First-principles data

Formula  Space group  Method  HSE06-calculated refractive-index anisotropy Δn  Refractive index from the HSE06 hybrid functional
Ca₂Zr₃O₈  #12  HSE06, on the structure from r²SCAN, of the electrons alone, at long wavelengths  0.191  1.876